DFT results

Calculations on SiP2O7 in P-1 with DFT-r2SCAN yield a ΔE(VB1–VB2) of 0.02 eV.

Calculations on Ga5As4Sb in I-4m2 with GFN1-xTB (tight binding) yield a polycrystalline shear modulus in the Voigt-Reuss-Hill approximation of 26.52 GPa, an aggregate Young's modulus Y (VRH) of 68.74 GPa, an elastic tensor component C11 of 96.26 GPa, an elastic tensor component C12 of 28.34 GPa, an elastic tensor component C13 of 43.52 GPa and an elastic tensor component C33 of 82.00 GPa.

Calculations on Fr6Cl5 in C2/m with r2SCAN+rVV10 yield an electron population outside the atomic regions per formula unit of 0.28.

Calculations on V substituting for Nb (next to 2 Cu and 12 Nb) in Nb3Cu2 in I4/mmm (1 in 15) with rMS-RPBEl (remark: doubtful: it includes the strain energy of another functional's geometry) yield a substitutional energy of -0.02 eV.

Calculations on Zn2Ge2AsP3 in C2 with r2SCANh (remark: without LO-TO splitting) yield a highest optical phonon frequency at Γ of 392 cm⁻¹.

With r2SCAN+rVV10, we obtain for Ba2Ta2S7 in C2/m an average net Bader charge per Ba atom of 1.57 e, an average net Bader charge per Ta atom of 2.11 e and an average net Bader charge per S atom of -1.05 e.

With DFT-HSE06, we obtain for Tl3MnPu2Te6 in C2/m a calculated E_gap of 0.00 eV.

Calculations on Mg4BiAsN6 in Cm with PET-OMat-S+D3(BJ) (machine-learned potential) yield a lowest optical-branch frequency at the BZ center (negative for an imaginary mode) of 127.4 cm⁻¹.

Calculations on C10H14Cl2N8O3 in P-1 with r2SCAN + SOC yield a valence-band spin-splitting energy of 0.00 meV, a spin-splitting parameter α of the valence band of 0.00 eV Å, a conduction-band spin splitting of 0.00 meV and a spin-splitting parameter α of the conduction band of 0.00 eV Å.

With DFT-r2SCAN, we obtain for BaMg2O3 in Immm a mean Ba Bader volume of 22.3 Å3, a mean Mg Bader volume of 4.8 Å3 and a mean O Bader volume of 15.8 Å3.

With DFT-r2SCAN, we obtain for Ca3Rh4Si4 in I-43m a free-carrier plasma energy without interband screening of 2.49 eV, a lowest plasmon energy of 14.18 eV, a percentage of solar radiation absorbed by an opaque slab of 45 %, a light transmittance τv of a 10 nm layer of 37 % and a ⟨ε2^inter⟩ (800–2500 nm) of 42.

With HSE06 + SOC, we obtain for free holes in KBe2(BO3)F2 in R32 a highest power factor normalised by the relaxation time at room temperature of 16 ×10¹⁰ W/(m K² s), a highest power factor normalised by the relaxation time at 600 K of 25 ×10¹⁰ W/(m K² s) and a highest power factor normalised by the relaxation time at 900 K of 29 ×10¹⁰ W/(m K² s).

With HSE06+BSE, we obtain for HfTi2GeO8 in Cmmm (on the lattice of HfSn2GeO8) a binding energy Eb of the lowest-energy direct exciton of 0.480 eV and a n at 589 nm including e–h interaction of 2.420.

With r2SCAN with HSE06 band edges, we obtain for Cu on Li's site in LiCuO in I4/mmm (in the growth that favours it most) a charge-state +1 formation energy (EF at the VB maximum) of 0.36 eV, a charge-state 0 formation energy (EF at the VB maximum) of 0.38 eV, a charge-state -1 formation energy (EF at the VB maximum) of 2.66 eV and a charge-state -2 formation energy (EF at the VB maximum) of 4.95 eV.

With DFT-PBEsol, we obtain for LiScSTe in Cc a lowest optical-branch frequency at the BZ center (negative for an imaginary mode) of 50.11 cm⁻¹, a direction-averaged optical dielectric constant of 5.765 and an isotropically averaged refractive index n(λ → ∞) of 2.401.

Calculations on Y2NiAu3 in Pmm2 with DFT-r2SCAN yield a DOS(EF) (with SOC) of 0.63 per eV per atom.

With DFT-r2SCAN, we obtain for Zr2W3N5 in P-6m2 (on the lattice of Ti2W3N5) an e-ph resistivity at room temperature (I ∥ ab) of 25.47 uOhm cm, an e-ph resistivity at room temperature (I ∥ c) of 93.42 uOhm cm, an e-ph coupling constant of 0.386 and an electron mean free path λ (300 K) of 6.694 nm.

Calculations on Nb2V3Cr in R-3m with DFT-r2SCAN yield a formation energy from the elements of -0.05 eV atom⁻¹.

Calculations on free holes in AgCdGaTe3 in Cm with r2SCAN + SOC (remark: The undoped crystal's own electrons and holes change the coefficient by 10 μV/K or more up to 10¹⁹ per cm³ at 600 K and up to 10¹⁹ at 900 K, and the second set's often at heavier doping and lower temperature too. Those values, of which some even have their sign reversed, hang on the gap, and on giving electrons and holes the same relaxation time. r2SCAN usually makes a gap too narrow. HSE06 gives these bands a gap of 0.61 eV) yield a S (900 K, doping 1e+18 cm⁻³) of -81 uV/K, a S (900 K, doping 1e+19 cm⁻³) of 124 uV/K, a S (900 K, doping 1e+20 cm⁻³) of 217 uV/K and a S (900 K, doping 1e+21 cm⁻³) of 71 uV/K.

With DFT-HSE06, we obtain for K2ZnP4O12 in Cc a calculated E_gap of 7.06 eV.

With r2SCAN+rVV10, we obtain for a sheet of Ge2O3 in R-3 (1 layer) a cleavage energy Ecl of 0.27 J m-2.

Calculations on Be5Se4S in I-4m2 (temperature: 300, mass of: Be, mass: 65.4) with Boltzmann equation in PET-MAD, on a structure that the potential relaxed and DFT didn't, with Be's mass set to 65.4 yield a wave-like tunneling fraction of κL at room temperature from the Boltzmann transport equation with a machine learning potential and one element's atomic mass altered of 0.67 %, a proportion of heat-carrying phonon scattering due to 4-phonon interactions at room temperature (Peierls-Boltzmann equation, machine-learning force field, one element assigned a different mass) of 6.4 %, a mean free path above which phonons carry half of the heat at room temperature (Boltzmann transport equation, machine-learned potential, altered mass for one element) of 145.8 nm, an a-axis lattice thermal conductivity at room temperature (BTE, machine-learned potential, atomic mass of one element modified) of 35.47 W/(m·K), a MLIP-based phonon thermal conductivity in the b direction at room temperature from Boltzmann transport theory with one element's mass artificially altered of 35.47 W/(m·K) and a lattice thermal conductivity along the c axis at room temperature (BTE, machine-learning potential) with the atomic mass of one element changed of 23.92 W/(m·K).

Calculations on NiPd3Cu4 in Immm with r2SCAN + SOC yield a spin-only saturation magnetization μ₀M_s of 0.09 T.

With DFT-HSE06, we obtain for the O vacancy in ferroelectric orthorhombic HfO2 (site 4a at 0.13 0.43 0.36) a ZPL position for hole capture by a center of charge +1 of 3.72 eV, a lattice relaxation energy for hole capture by the +1 charge state of 1.21 eV, an average phonon energy ⟨ħω⟩ for hole trapping at a defect of charge +1 of 49 meV, a Huang–Rhys factor (lower bound) for hole capture in the +1 charge state of 24.6, a classical barrier ΔEb for non-radiative hole capture in the +1 charge state of 1.31 eV and a luminescence peak if a centre of charge +1 captures a hole radiatively of 2.51 eV.